Simulation summary

Task: estimate the r2SCAN+U result for K2NaCoN6O12 [Fm-3, no. 202].
Answer: specific heat capacity at constant volume cV (T = 298 K) 0.844 J/(g K)

Q: What does r2SCAN+rVV10 give for AgBa2Sb [Fm-3m, no. 225]?
A: The specific heat capacity at constant volume cV (T = 298 K) is 0.196 J/(g K).

Task: estimate the DFT-r2SCAN result for orthorhombic AIS.
Answer: specific heat capacity at constant volume cV (T = 298 K) 0.322 J/(g K)

Task: estimate the r2SCAN+rVV10 result for MgXe2F16As2 [Pbam, no. 55].
Answer: specific heat capacity at constant volume cV (T = 298 K) 0.563 J/(g K)